Simulation summary

formula	symmetry	theory	result
monoclinic Sr2Cu2Ga3	No. 12	r2SCAN meta-GGA	unit cell volume (14 atoms) 325.5 Å³
rhombohedral CaNi3CoO8	No. 166	r2SCAN+U	unit cell volume (hexagonal axes, Z = 3) 447.3 Å³
tetragonal MnSn4Te5	No. 79	r2SCAN meta-GGA	unit cell volume 622.3 Å³; number of atoms in the cell 20
tetragonal FeRu4Co4Ni	No. 83	DFT (PBEsol)	unit cell volume (10 atoms) 117.1 Å³; volume per atom 11.71 Å³
Ge5S4Se	I4/mmm	PET-OMAD-S (machine-learned potential)	unit cell volume 390.9 Å³; number of atoms in the cell 20
L21 Rh2NiSn	-	r2SCAN meta-GGA	unit cell volume 231.4 Å³; number of formula units Z 4; volume per atom 14.46 Å³
triclinic Zr2SSe3	No. 2	r2SCAN+D3(BJ)	unit cell volume 307.0 Å³; number of formula units Z 2
Pd2In3	P-3m1	r2SCAN+D3(BJ)	unit cell volume (Z = 1) 98.24 Å³
LaPd4Al3	C2/m	DFT (PBEsol)	unit cell volume (Z = 2) 277.3 Å³
zinc-blende SnGe	-	DFT-LDA	unit cell volume 221.2 Å³; number of formula units Z 4; volume per atom 27.65 Å³
orthorhombic YMoO3	No. 62	r2SCAN+U	unit cell volume 247.4 Å³; number of atoms in the cell 20
hexagonal CO2	No. 180	r2SCAN meta-GGA	unit cell volume 72.20 Å³; number of formula units Z 3
triclinic Li6Cl2I3Br	No. 1	r2SCAN meta-GGA	unit cell volume 324.5 Å³; number of atoms in the cell 12
monoclinic GaTeBr3Cl4	No. 8	r2SCAN+D4	unit cell volume 613.4 Å³; number of atoms in the cell 18
monoclinic WMo2O8	No. 12	r2SCAN+U+rVV10	unit cell volume (Z = 2) 295.9 Å³
monoclinic Ga2SiO5	No. 11	r2SCAN meta-GGA	unit cell volume (Z = 2) 189.8 Å³